{"formula": "Rb2MoO4", "sg": "C2/m", "xc": "r2SCAN+rVV10", "conventional cell volume [Å³]": 548.0, "number of atoms in the cell": 28}
{"formula": "Ta₂Al₄C₅", "sg": "R-3m", "xc": "r2SCAN", "conventional cell volume (hexagonal axes, 33 atoms) [Å³]": 369.9}
{"formula": "PtNi₃Ge₄", "sg": "P2₁/m", "xc": "PBE", "conventional cell volume (16 atoms) [Å³]": 233.0}
{"formula": "Sr₄Pt₂Au", "sg": "R-3m", "xc": "PET-OMAD-S (machine-learned potential)", "conventional cell volume (hexagonal axes, Z = 3) [Å³]": 588.3}
{"formula": "ZnIn₂SnSb₄", "sg": "P-42c", "xc": "r2SCAN+rVV10", "conventional cell volume [Å³]": 525.3, "number of formula units Z": 2, "volume per atom [Å³]": 32.83}
{"formula": "Hf₆Co₅Ni", "sg": "Immm", "xc": "r2SCAN", "conventional cell volume (24 atoms) [Å³]": 381.6}
{"formula": "MgAl₂ZrO₆", "sg": "P-3m1", "xc": "r2SCAN", "conventional cell volume [Å³]": 105.7, "number of atoms in the cell": 10, "volume per atom [Å³]": 10.57}
{"formula": "VZnGa", "sg": "P6₃/mmc", "xc": "PET-OMat-S (machine-learned potential)", "conventional cell volume [Å³]": 87.15, "number of atoms in the cell": 6}
{"formula": "SrMoS₃", "sg": "Pm-3m", "xc": "HSE03", "conventional cell volume (5 atoms) [Å³]": 105.9, "volume per atom [Å³]": 21.18}
{"formula": "BaCu2O3", "sg": "Cmmm", "xc": "r2SCAN", "conventional cell volume (12 atoms) [Å³]": 179.1}
{"formula": "BeAu₂SnS₄", "sg": "I-4", "xc": "PBEsol", "conventional cell volume [Å³]": 325.5, "number of formula units Z": 2, "volume per atom [Å³]": 20.34}
{"formula": "CaAuZn₂Ge", "sg": "I4mm", "xc": "r2SCAN", "conventional cell volume (10 atoms) [Å³]": 192.7}
{"formula": "Al₇P₃Sb₃As", "sg": "P1", "xc": "PBE", "conventional cell volume (14 atoms) [Å³]": 347.1, "volume per atom [Å³]": 24.79}
{"formula": "BaAuSb2", "sg": "P4/nmm", "xc": "r2SCAN+rVV10", "conventional cell volume [Å³]": 240.9, "number of formula units Z": 2, "volume per atom [Å³]": 30.11}
{"formula": "PdNiSi₂", "sg": "P2₁/m", "xc": "PET-OMat-S (machine-learned potential)", "conventional cell volume [Å³]": 218.5, "number of formula units Z": 4}
{"formula": "BiSI", "sg": "C2/m", "xc": "HSE06+D3(BJ)", "conventional cell volume [Å³]": 348.5, "number of atoms in the cell": 12}
{"formula": "CdCuSe₂", "sg": "R3m", "xc": "MACE-MPA-0 (machine-learned potential)", "conventional cell volume (hexagonal axes) [Å³]": 302.1, "number of formula units Z": 3}
{"formula": "CoAg", "sg": "R-3m", "xc": "PBE", "conventional cell volume (hexagonal axes, 6 atoms) [Å³]": 87.40}
{"formula": "Rb₂KAg₃Sb₂", "sg": "R-3m", "xc": "PBEsol", "conventional cell volume (hexagonal axes) [Å³]": 767.2, "number of atoms in the cell": 24, "volume per atom [Å³]": 31.97}
{"formula": "C₂₈H₂₈Cl₂Sn₂", "sg": "P-1", "xc": "r2SCAN+rVV10", "conventional cell volume [Å³]": 638.4, "number of atoms in the cell": 60}
{"formula": "Bi₃Te₄", "sg": "Cmmm", "xc": "HSE06", "conventional cell volume (Z = 2) [Å³]": 504.9}
{"formula": "TiNiSi4", "sg": "P4/mmm", "xc": "LDA", "conventional cell volume (Z = 1) [Å³]": 84.72, "volume per atom [Å³]": 14.12}
{"formula": "ordered ScSi₀.₅Ge₀.₅Te₃", "sg": "R3", "xc": "HSE06+D3(BJ)", "conventional cell volume (hexagonal axes) [Å³]": 854.5, "number of atoms in the cell": 30}
{"formula": "MnV11N6H2", "sg": "Cm", "xc": "r2SCAN", "conventional cell volume [Å³]": 378.0, "number of formula units Z": 2}